compound; symmetry; functional; remark; formation energy from the elements [eV/atom]
LiSbTeO6; P-31c, no. 163; r2SCAN meta-GGA; -; -1.4
Ba2Sr2Ni8V7SiO32; P1, no. 1; r²SCAN+U; -; -2.3
HfPtAl2; Cmcm, no. 63; r2SCAN meta-GGA; -; -0.9
CdZn3S3Se; Pmm2, no. 25; DFT (PBEsol); -; -0.7
Ba4Bi3SbO10; P1, no. 1; DFT (PBEsol); -; -2.0
BaSc2(P2O7)2; P-1, no. 2; r2SCAN meta-GGA; -; -3.0
CaMgPH; R-3m, no. 166; AM05; doubtful: it includes the strain energy of another functional's geometry; -0.7
Ba2CuZn2; C2/m, no. 12; r2SCAN meta-GGA; -; -0.1
MgHf3Mo; P3, no. 143; r2SCAN meta-GGA; -; 0.0
Ba4Cu2AsP; P2/m; DFT (PBEsol); -; -0.4
tetragonal scheelite bismuth vanadate; -; rVV10; -; -2.2
Cu3SbTe4; P-43m, no. 215; HSE06 hybrid DFT; doubtful: it includes the strain energy of another functional's geometry; -0.2